{"formula": "AuCrS₂", "sg": "R3̄m", "xc": "r²SCAN50", "unit-cell volume (hexagonal axes) [Å³]": 232.4, "number of formula units Z": 3}
{"formula": "Sb3Te2Se", "sg": "P-3m1", "xc": "rev-vdW-DF2", "cell volume [Å³]": 372.0, "number of formula units Z": 2, "volume per atom [Å³]": 31.00}
{"formula": "Hf₂WAl₃", "sg": "R3̄m", "xc": "r²SCAN", "volume of the unit cell (hexagonal axes) [Å³]": 313.6, "number of atoms in the cell": 18}
{"formula": "CsLiNi12Sb2O18", "sg": "Cm", "xc": "r²SCAN+U", "cell volume [Å³]": 791.5, "number of formula units Z": 2, "volume per atom [Å³]": 11.64}
{"formula": "Rb₂TcI₆", "sg": "Fm3̄m", "xc": "r²SCAN+rVV10", "volume of the conventional unit cell (Z = 4) [Å³]": 1425}
{"formula": "CoO (cobalt(II) oxide)", "sg": "P6₃/mmc", "xc": "r²SCAN+U", "conventional cell volume [Å³]": 116.4, "number of formula units Z": 6}
{"formula": "K₁₃Cu₁₅Te₁₄", "sg": "P3", "xc": "HSE06+D3", "unit cell volume [Å³]": 1113, "number of atoms in the cell": 42}
{"formula": "MgCdV2O7", "sg": "C2", "xc": "r²SCAN", "cell volume [Å³]": 287.1, "number of atoms in the cell": 22, "volume per atom [Å³]": 13.05}
{"formula": "ordered Cd₀.₅Zn₀.₅S", "sg": "P6₃mc", "xc": "Stillinger-Weber (force field)", "volume of the unit cell [Å³]": 177.2, "number of atoms in the cell": 8}
{"formula": "W₂AlN₃", "sg": "P6̄m2", "xc": "GGA-PBE", "volume of the unit cell (6 atoms) [Å³]": 59.97}
{"formula": "Zn2SnGeO6", "sg": "R3", "xc": "GGA-PBE", "unit cell volume (hexagonal axes) [Å³]": 334.1, "number of formula units Z": 3}
{"formula": "RuCoNiSi6", "sg": "I4mm", "xc": "GGA-PBE", "unit cell volume (Z = 2) [Å³]": 247.2}
{"formula": "CuNb₂O₆ (copper niobate)", "sg": "P1̄", "xc": "r²SCAN", "remark": "not the ground state", "conventional cell volume [Å³]": 111.7, "number of atoms in the cell": 9}
{"formula": "In₃AlN₄", "sg": "Cm", "xc": "HSE", "unit cell volume [Å³]": 234.7, "number of formula units Z": 2, "volume per atom [Å³]": 14.67}
{"formula": "SnGeSi₆", "sg": "P1", "xc": "GFN1-xTB (tight binding)", "unit cell volume [Å³]": 186.0, "number of formula units Z": 1}
{"formula": "SnSi₂₃O₄₈", "sg": "Cmmm", "xc": "r²SCAN0", "cell volume [Å³]": 1122, "number of atoms in the cell": 144, "volume per atom [Å³]": 7.790}
{"formula": "BeHg₃S₄", "sg": "I4̄2m", "xc": "r²SCANh", "volume of the unit cell [Å³]": 356.1, "number of formula units Z": 2}
{"formula": "NdAgO₂", "sg": "R3̄m", "xc": "r²SCAN", "cell volume (hexagonal axes, Z = 3) [Å³]": 222.4}
{"formula": "WNi3MgZn", "sg": "I4/mmm", "xc": "MS-B86bl", "cell volume V (24 atoms) [Å³]": 305.3, "volume per atom [Å³]": 12.72}
{"formula": "NiAs-type PtSn", "sg": "P6₃/mmc", "xc": "GGA-PBEsol", "volume of the unit cell (4 atoms) [Å³]": 80.19}
{"formula": "Ag₃ReO₅", "sg": "P3̄", "xc": "r²SCAN", "unit cell volume (Z = 2) [Å³]": 282.8}
{"formula": "Y₃AgAu₂Mg₃", "sg": "Amm2", "xc": "GGA-PBEsol", "unit cell volume [Å³]": 395.4, "number of atoms in the cell": 18}
{"formula": "NaIn2I3", "sg": "Immm", "xc": "PET-MAD-S 1.6 (machine-learned potential)", "unit cell volume [Å³]": 470.1, "number of atoms in the cell": 12}
{"formula": "EuPd₂PAs", "sg": "P4mm", "xc": "SevenNet-l3i5 (machine-learned potential)", "unit cell volume (5 atoms) [Å³]": 93.57}